Calculated properties

FeIBrF [P4_2mc] / r2SCAN+rVV10 / largest site-resolved magnetic moment: 3.67 μB / volume magnetization μ0M: 0.00 T / min(E_non-FM) − EFM: -49 meV per magnetic atom